DFT results

Task: estimate the r2SCAN with independent particles and optB86b-vdW's gap, at long wavelengths result for Bi1 H2 N1 S1 (space group Immm).
Answer: static birefringence Δn (IPA) 2.508 and n(0) (IPA) 3.55

Q: What does r2SCAN+U+rVV10 give for manganese ruthenium iodide (MnRuI6) (space group P312)?
A: The crystallographic density D_x is 5.57 g cm⁻³ and the density of states at the Fermi level is 0.518 per eV per atom.

Task: estimate the optB88-vdW result for C15 HfW2 (space group Fd-3m) (+1% [111] uniaxial strain).
Answer: average DOS within approximately ±0.2 eV of the Fermi level 0.432 states/eV per atom

Q: What does GGA-PBE give for potassium lead lutetium fluoride (KPbLuF6) (space group P31c)?
A: The total magnetic moment per atom is 0.0 μB/atom.

Q: What does r2SCAN meta-GGA give for sodium iron gold oxide (NaFe4Au3O12) (space group Cc)?
A: The maximum on-site magnetic moment is 3.71 Bohr magnetons, the saturation magnetisation μ_0M_s is 0.00 T, the magnitude of the spin polarisation P at the Fermi energy is 93 % and the energy advantage of parallel spin alignment over the best alternative arrangement is -10.2 meV per magnetic atom.

Task: estimate the r2SCAN meta-GGA result for the O1 Te2 Y2 (11-20) surface (space group P-6m2) (thickness t = 8.0 Å).
Answer: E_vac − E_VBM 4.4 eV

Q: What does r2SCAN meta-GGA give for AuCd intermetallic (space group P63/mmc) (lattice parameters set to AuSn values)?
A: The electrical resistivity at 300 K is 6 micro-ohm cm.

Task: estimate the GGA-PBE result for CsAcCl4 (space group P4/mmm).
Answer: formation energy per atom -2.4 eV per atom

Task: estimate the r2SCAN meta-GGA result for actinium hafnium tantalum oxide (AcHfTaO6) (space group P312).
Answer: theoretical E_g (direct) 5.06 eV

Task: estimate the DFT-LDA result for BaMgPt intermetallic (space group Pnma).
Answer: formation energy per atom -0.7 eV per atom

Q: What does r2SCAN+rVV10 give for cesium indium gallium selenide (Cs2InGaSe4) (space group C2/m) (remark: the crystal is unstable)?
A: The reaction energy for loss of selenium as a solid is 1.08 eV per atom.

Task: estimate the r2SCAN+U result for Ba3 Ni2 O12 P2 (space group P-3m1).
Answer: crystallographic density D_x 5.04 g cm⁻³, formation energy with respect to competing phases 49 meV per atom and density of states at the Fermi level 0.21 per eV per atom